Calculations on La3AuGa2 (P4/mmm) with DFT (r2SCAN) yield an interband ε2 at 3 eV of 8.6 and an interband ε2 at 5 eV of 7.3. Calculations on RhZn2In (I4/mmm) with DFT (r2SCAN) yield an interband ε2 at 3 eV of 17 and an interband ε2 at 5 eV of 13. Calculations on Sc3Au5 (P4/mmm) with DFT (r2SCAN) yield an interband ε2 at 0.5 eV of 38, an interband ε2 at 0.75 eV of 29, an interband ε2 at 1 eV of 12, an interband ε2 at 1.25 eV of 11, an interband ε2 at 1.5 eV of 13 and an interband ε2 at 2 eV of 15. Calculations on Ta3WB4 (Pm) with DFT (r2SCAN) yield an interband ε2 at 3 eV of 15 and an interband ε2 at 5 eV of 12. Calculations on Y3MgAu3In2 (Amm2) with DFT (r2SCAN) yield an interband ε2 at 3 eV of 14 and an interband ε2 at 5 eV of 6.8. With DFT (r2SCAN), we obtain for SrAg2Al2 (I4/mmm) an interband ε2 at 0.5 eV of 36, an interband ε2 at 0.75 eV of 23, an interband ε2 at 1 eV of 21, an interband ε2 at 1.25 eV of 21, an interband ε2 at 1.5 eV of 23 and an interband ε2 at 2 eV of 14. With DFT (r2SCAN), we obtain for Sc5RhCu4 (P4/mmm) an interband ε2 at 0.5 eV of 81, an interband ε2 at 0.75 eV of 26, an interband ε2 at 1 eV of 13, an interband ε2 at 1.25 eV of 11, an interband ε2 at 1.5 eV of 8.9 and an interband ε2 at 2 eV of 7.0. Calculations on Ni2PtAl (P4/mmm) with DFT (r2SCAN) yield an interband ε2 at 0.5 eV of 21, an interband ε2 at 0.75 eV of 39, an interband ε2 at 1 eV of 53, an interband ε2 at 1.25 eV of 43, an interband ε2 at 1.5 eV of 40 and an interband ε2 at 2 eV of 29.